First-principles data

Sr2CaMoO6 [P21/c], F on O's site, site 4e at 0.36 0.23 0.05; r2SCAN with HSE06 band edges (remark: further charges may be stable); zero phonon line (hole capture at charge 0): 3.04 eV; relaxation energy (hole capture at charge 0): 0.89 eV; mean phonon energy (hole capture at charge 0): 79 meV; lower bound on the Huang Rhys factor (hole capture at charge 0): 11.3; classical barrier to nonradiative capture (hole capture at charge 0): 1.30 eV; emission peak if radiative (hole capture at charge 0): 2.15 eV
monoclinic Bi2PdZrO6 [C2, monoclinic], antisite zirconium on the palladium sublattice; r2SCAN with HSE06 band edges (remark: further charges may be stable); zero phonon line (hole capture at charge +1): 1.76 eV; relaxation energy (hole capture at charge +1): 0.66 eV; emission peak if radiative (hole capture at charge +1): 1.11 eV; emission width at 300 K (hole capture at charge +1): 0.51 eV
Sr2GaTaO6 [I4/m], N on O's site, site 4e at 0 0 0.25; r2SCAN with HSE06 band edges (remark: further charges may be stable); zero phonon line (electron capture at charge 0): 3.86 eV; relaxation energy (electron capture at charge 0): 1.34 eV; mean phonon energy (electron capture at charge 0): 53 meV; lower bound on the Huang Rhys factor (electron capture at charge 0): 25.1; emission peak if radiative (electron capture at charge 0): 2.52 eV
hexagonal La3AgSiSe7 [P6_3, hexagonal], silver vacancy; r2SCAN with HSE06 band edges; zero phonon line (electron capture at charge 0): 1.79 eV; relaxation energy (electron capture at charge 0): 0.41 eV; mean phonon energy (electron capture at charge 0): 14 meV; emission peak if radiative (electron capture at charge 0): 1.38 eV; emission width at 300 K (electron capture at charge 0): 0.35 eV
β-tungsten(VI) oxide [Pbcn, orthorhombic], neodymium substitutional on tungsten; r2SCAN with HSE06 band edges (remark: further charges may be stable); zero phonon line (electron capture at charge -2): 1.65 eV; relaxation energy (electron capture at charge -2): 1.43 eV; mean phonon energy (electron capture at charge -2): 61 meV; lower bound on the Huang Rhys factor (electron capture at charge -2): 23.4; classical barrier to nonradiative capture (electron capture at charge -2): 0.01 eV
AlTaO4 [C2/m], Al vacancy; r2SCAN with HSE06 band edges (remark: further charges may be stable); zero phonon line (electron capture at charge -2): 3.17 eV; relaxation energy (electron capture at charge -2): 1.32 eV; mean phonon energy (electron capture at charge -2): 65 meV; lower bound on the Huang Rhys factor (electron capture at charge -2): 20.2; classical barrier to nonradiative capture (electron capture at charge -2): 0.65 eV; emission peak if radiative (electron capture at charge -2): 1.85 eV
HfO2 [Pca21], O vacancy, site 4a at 0.13 0.43 0.36; HSE; zero phonon line (hole capture at charge +1): 3.72 eV; relaxation energy (hole capture at charge +1): 1.21 eV; mean phonon energy (hole capture at charge +1): 49 meV; lower bound on the Huang Rhys factor (hole capture at charge +1): 24.6; classical barrier to nonradiative capture (hole capture at charge +1): 1.31 eV; emission peak if radiative (hole capture at charge +1): 2.51 eV
rhombohedral RbSmO2 [R-3m, rhombohedral], oxygen self-interstitial; r2SCAN with HSE06 band edges; zero phonon line (hole capture at charge -2): 3.02 eV; relaxation energy (hole capture at charge -2): 1.28 eV; mean phonon energy (hole capture at charge -2): 36 meV; lower bound on the Huang Rhys factor (hole capture at charge -2): 35.7; emission peak if radiative (hole capture at charge -2): 1.74 eV
tetragonal Y4Si2O7S3 [I4_1/amd, tetragonal], nitrogen substitutional on sulfur, Wyck. 16f, x/a = 0.35, y/b = 0, z/c = 0; r2SCAN with HSE06 band edges; zero phonon line (electron capture at charge 0): 2.70 eV; relaxation energy (electron capture at charge 0): 0.98 eV; mean phonon energy (electron capture at charge 0): 35 meV; lower bound on the Huang Rhys factor (electron capture at charge 0): 28.2; classical barrier to nonradiative capture (electron capture at charge 0): 0.75 eV; emission peak if radiative (electron capture at charge 0): 1.71 eV
monoclinic LuY3O6 [C2, monoclinic], nickel substitutional on lutetium, site 2a: 0 0 0; r2SCAN with HSE06 band edges (remark: further charges may be stable); zero phonon line (electron capture at charge 0): 3.74 eV; relaxation energy (electron capture at charge 0): 0.83 eV; mean phonon energy (electron capture at charge 0): 63 meV; lower bound on the Huang Rhys factor (electron capture at charge 0): 13.2; classical barrier to nonradiative capture (electron capture at charge 0): 2.57 eV; emission peak if radiative (electron capture at charge 0): 2.92 eV
rhombohedral CdIn4As4Se [R3m, rhombohedral], selenium vacancy; r2SCAN+rVV10 with HSE06 band edges; zero phonon line (hole capture at charge +1): 0.25 eV; relaxation energy (hole capture at charge +1): 0.53 eV; mean phonon energy (hole capture at charge +1): 8 meV; lower bound on the Huang Rhys factor (hole capture at charge +1): 65.0; classical barrier to nonradiative capture (hole capture at charge +1): 0.04 eV
tetragonal Ag2BeGeSe4 [I-4, tetragonal], holmium substitutional on silver, on the 2c site with fractional coordinates (0, 0.5, 0.25); r2SCAN with HSE06 band edges (remark: further charges may be stable); zero phonon line (hole capture at charge +1): 1.03 eV; relaxation energy (hole capture at charge +1): 0.39 eV; mean phonon energy (hole capture at charge +1): 20 meV; classical barrier to nonradiative capture (hole capture at charge +1): 0.26 eV; emission peak if radiative (hole capture at charge +1): 0.64 eV; emission width at 300 K (hole capture at charge +1): 0.34 eV
orthorhombic Ca5Sn2As6 [Pbam, orthorhombic], tin self-interstitial; r2SCAN+rVV10 with HSE06 band edges; zero phonon line (hole capture at charge +1): 0.40 eV; relaxation energy (hole capture at charge +1): 0.62 eV
Ba2ZnMoO6 [Fm-3m], Zn on Ba's site; r2SCAN with HSE06 band edges; zero phonon line (electron capture at charge +1): 2.67 eV; relaxation energy (electron capture at charge +1): 0.63 eV; mean phonon energy (electron capture at charge +1): 62 meV; lower bound on the Huang Rhys factor (electron capture at charge +1): 10.2; classical barrier to nonradiative capture (electron capture at charge +1): 1.65 eV; emission peak if radiative (electron capture at charge +1): 2.04 eV
monoclinic ErMoO4Cl [C2/m, monoclinic], sulfur substitutional on chlorine; r2SCAN with HSE06 band edges; zero phonon line (hole capture at charge -1): 2.48 eV; relaxation energy (hole capture at charge -1): 0.84 eV; mean phonon energy (hole capture at charge -1): 38 meV; lower bound on the Huang Rhys factor (hole capture at charge -1): 22.2; emission peak if radiative (hole capture at charge -1): 1.64 eV
monoclinic TiSi2O6 [C2/c, monoclinic], manganese substitutional on titanium; r2SCAN with HSE06 band edges (remark: further charges may be stable); zero phonon line (hole capture at charge -1): 3.29 eV; relaxation energy (hole capture at charge -1): 1.12 eV; mean phonon energy (hole capture at charge -1): 76 meV; lower bound on the Huang Rhys factor (hole capture at charge -1): 14.8; emission peak if radiative (hole capture at charge -1): 2.17 eV